Simulation summary

* PtN2S2 (space group #12), point defect Si_N, in equilibrium with the phases into which the crystal would decompose: r2SCAN+rVV10 with HSE06 band edges defect formation energy E^f for a mid-gap Fermi level 5.67 eV
* LaF3 (space group #59), electron transport: r2SCAN+SOC (remark: The electrons are so heavy that they may hop rather than move in bands, which the calculation assumes) highest power factor normalised by the relaxation time at 300 K 7.0 ×10¹⁰ W/(m K² s), highest power factor normalised by the relaxation time at 600 K 8.5 ×10¹⁰ W/(m K² s), highest power factor normalised by the relaxation time at 900 K 6.8 ×10¹⁰ W/(m K² s)
* Li2Be2SiS5 (space group #1): HSE06 computed E_g^dir 4.30 eV, crystal density 2.16 g cm⁻³, decomposition energy (negative if stable) 58 meV/atom
* GaAl3N4 (space group #31), point defect N_i, in the growth that favours it most: r2SCAN with HSE06 band edges (remark: further charges may be stable) formation energy at the VBM for charge state -3 18.84 eV